Calculated properties

Within r2SCAN+U, Ni2CaO4 [No. 57] is found to have a magnetic moment per formula unit of 2.00 μB.
V2ZnAg2F14 [No. 12] was studied in PBE+U, where its net magnetic moment equals 0.00 μB/formula unit.
Al7Zn5Os4Dy3 [No. 194] was studied in r2SCAN (remark: 4f moments left out), where its net moment equals 0.00 μB/formula unit.
IrPrBr [No. 164] was studied in r2SCAN+D4 (remark: 4f moments left out), where its magnetic moment per formula unit equals 0.00 μB.
Within r2SCAN+U, CsIn2PuCl6 [C2] is found to have a total magnetic moment of 5.0 μB/formula unit.
Within r2SCAN, Zn2Cu3La [No. 63] is found to have a net magnetic moment of 0.00 μB per formula unit.
Within r2SCAN+rVV10, Cs4Au [Cmmm] (remark: the magnetic order is undecided) is found to have a net magnetic moment of 0.7 μB per formula unit.
Pd2CuAgNi2 [No. 38] was studied in PBEsol (remark: doubtful; another spin order may be lower), where its net moment per formula unit equals 1.57 μB.
L10 PtFe [No. 123] was studied in PBEsol+SOC, where its total magnetization equals 3.16 μB per formula unit.
Ni3PtFe [No. 8] was studied in WC (remark: another spin order may be lower), where its total magnetic moment per formula unit equals 4.92 Bohr magnetons.
Within rev-vdW-DF2, MnTe2 [No. 12] (remark: another spin order may be lower) is found to have a total magnetic moment per formula unit of 2.84 Bohr magnetons.
Within r2SCANh, Ga7Ag8SbSe8S8 [No. 1] is found to have a total magnetic moment per formula unit of 0.00 Bohr magnetons.
PtBa [No. 194] was studied in rev-vdW-DF2, where its magnetic moment equals 0.00 μB/formula unit.
Within PBEsol+SOC, Ag3Ni4 [No. 139] (remark: another spin order may be lower) is found to have a total magnetic moment per formula unit of 2.03 μB.
Lu2O2S [P63/mmc] was studied in r2SCAN, where its net moment equals 0.00 μB/formula unit.
Within r2SCAN, WNF [No. 62] (remark: the magnetic order is undecided) is found to have a total magnetization of 0.47 μB per formula unit.
Within r2SCAN+rVV10, ThLa2O [No. 129] is found to have a magnetic moment of 0.7 μB/formula unit.
CuNaBr2 [No. 166] was studied in PBE, where its total magnetization equals 0.00 μB per formula unit.
Ag3V4CaO12 [No. 204] was studied in PBE+U (remark: another spin order may be lower), where its magnetic moment equals 1.0 μB per formula unit.
Within r2SCAN, LaI3 [No. 167] is found to have a magnetic moment per formula unit of 0.00 μB.
Al3LaNaSi5 [No. 156] was studied in r2SCAN, where its net moment equals 0.00 μB/formula unit.
Within PBEsol+SOC, Co2BaH6 [No. 191] (remark: another spin order may be lower) is found to have a total spin moment of 2.30 μB per formula unit.
Within PBE, EuKS2 [No. 166] is found to have a magnetic moment of 6.0 μB/formula unit.
GeSbTe [No. 166] was studied in rev-vdW-DF2, where its magnetic moment equals 0.00 μB per formula unit.